First-principles data

Ba7Pt2Bi2 [Imm2]; r2SCAN+rVV10; volume of the unit cell: 882.2 Å³; number of atoms in the cell: 22; volume per atom: 40.10 Å³
YIrO4 [P21/c]; DFT-r2SCAN; volume of the unit cell: 290.9 Å³; number of atoms in the cell: 24
Be6O3(BO3)2 [C2/c]; DFT-r2SCAN; volume of the unit cell (68 atoms): 514.8 Å³
Zr2FeGe2 [C2/m]; DFT-r2SCAN; volume of the unit cell (Z = 4): 345.6 Å³
ScGaO [P-1]; DFT-r2SCAN; volume of the unit cell: 1028 Å³; number of atoms in the cell: 72
Sr4Ta3O10 [I4/mmm]; DFT-r2SCAN; volume of the unit cell (Z = 2): 465.8 Å³
FeNi2Cu [R3m]; MACE-MPA-0 (machine-learned potential); volume of the unit cell (hexagonal axes, Z = 3): 137.8 Å³
CoNiSi4 [P4/mmm]; DFT-PBE; volume of the unit cell: 77.87 Å³; number of formula units Z: 1
Cs2UBr5Cl [I4mm]; r2SCAN+U; volume of the unit cell: 695.3 Å³; number of atoms in the cell: 18
TiMnSb [P4/nmm]; PET-OMat-S (machine-learned potential); volume of the unit cell: 104.4 Å³; number of formula units Z: 2; volume per atom: 17.40 Å³
BeCN2 [I-4m2]; DFT-r2SCAN; volume of the unit cell (8 atoms): 75.81 Å³
Pd6In5Sn [Cmmm]; DFT-r2SCAN; volume of the unit cell: 422.6 Å³; number of formula units Z: 2; volume per atom: 17.61 Å³
Ga3O3N [P63/m]; DFT-HSE06; volume of the unit cell (Z = 2): 182.8 Å³
GeSi5 [P2/m]; DFT-r2SCAN; volume of the unit cell (12 atoms): 246.1 Å³; volume per atom: 20.51 Å³
LaNbN2 [P4/nmm]; DFT-r2SCAN; volume of the unit cell (8 atoms): 124.6 Å³; volume per atom: 15.58 Å³
CsK2As [Fm-3m]; DFT-PBEsol; volume of the unit cell: 545.0 Å³; number of atoms in the cell: 16
LiBiO2 [P-6m2]; PBE+D3(BJ) (remark: doubtful); volume of the unit cell: 62.19 Å³; number of formula units Z: 1
Ba6Pt3Sb [P21/m]; DFT-r2SCAN; volume of the unit cell (Z = 2): 771.2 Å³
BaPdMnGa [R3m]; DFT-PBEsol; volume of the unit cell (hexagonal axes): 282.6 Å³; number of atoms in the cell: 12
GeSi2H [P-3m1]; DFT-HSE06; volume of the unit cell (Z = 2): 163.3 Å³
WCrSb2 [P-6m2]; DFT-PBE (remark: not the ground state); volume of the unit cell (4 atoms): 78.69 Å³
AgCNSe [Pnnm]; DFT-PBEsol; volume of the unit cell: 348.8 Å³; number of atoms in the cell: 16
PdCu3As2 [P-4m2]; MACE-MPA-0 (machine-learned potential); volume of the unit cell: 89.97 Å³; number of atoms in the cell: 6; volume per atom: 15.00 Å³
HoCoO3 [Pnma]; AM05; volume of the unit cell (Z = 4): 199.2 Å³